Computed values

Task: estimate the HSEsol result for BaLa intermetallic [P-6m2].
Answer: volume of the unit cell 91.66 Å³, number of formula units Z 1 and volume per atom 45.83 Å³

Task: estimate the r2SCAN+rVV10+SOC result for the platinum zinc antimonide Pt3ZnSb2 [Cmcm].
Answer: volume of the unit cell (Z = 4) 457.6 Å³

Q: What does r2SCAN give for the lead cerium vanadium oxide PbCeV2O8 [I-4m2]?
A: The volume of the unit cell (24 atoms) is 349.9 Å³.

Task: estimate the r2SCAN+U result for the calcium iron rhodium oxide Ca3FeRhO6 [R-3c].
Answer: volume of the unit cell (hexagonal axes, Z = 6) 780.8 Å³ and volume per atom 11.83 Å³

Q: What does PBE give for Pb3CdZnSe5 [Cm]?
A: The volume of the unit cell (20 atoms) is 547.2 Å³.

Task: estimate the r2SCAN result for the strontium bismuth indium oxide Sr2BiInO6 [P21/c].
Answer: volume of the unit cell (Z = 2) 284.2 Å³ and volume per atom 14.21 Å³

Q: What does r2SCAN give for ZrIrIn intermetallic [P-62m]?
A: The volume of the unit cell (9 atoms) is 169.9 Å³.

Task: estimate the HSE06+D3 result for Ba2LaBiO6 [R-3].
Answer: volume of the unit cell (hexagonal axes) 492.0 Å³, number of formula units Z 3 and volume per atom 16.40 Å³

Task: estimate the PBE result for Pb2SnS3 [P21/m].
Answer: volume of the unit cell (Z = 2) 317.8 Å³

Q: What does RPBE give for ordered YSc0.5Al0.5N2 [P2/m]?
A: The volume of the unit cell is 101.5 Å³, the number of atoms in the cell is 8 and the volume per atom is 12.69 Å³.

Q: What does PBE give for δ-molybdenum mononitride [P63mc]?
A: The volume of the unit cell (16 atoms) is 161.6 Å³.

Q: What does PET-OMAD-S+D3(BJ) (machine-learned potential) give for cadmium silicon diphosphide [I-42d]?
A: The volume of the unit cell is 325.5 Å³, the number of atoms in the cell is 16 and the volume per atom is 20.34 Å³.

Task: estimate the r2SCAN result for Ni8Zn3GeSi12 [F-43m].
Answer: volume of the unit cell (96 atoms) 1274 Å³

Q: What does LDA give for magnesium selenide [R3m]?
A: The volume of the unit cell (hexagonal axes, 18 atoms) is 456.2 Å³ and the volume per atom is 25.34 Å³.

Task: estimate the bond-order (force field) result for ZnCd3Te4 [P-43m].
Answer: volume of the unit cell 258.0 Å³, number of atoms in the cell 8 and volume per atom 32.25 Å³

Q: What does HSE06 give for SrPb4Se2S3 [Immm]?
A: The volume of the unit cell (Z = 2) is 559.0 Å³.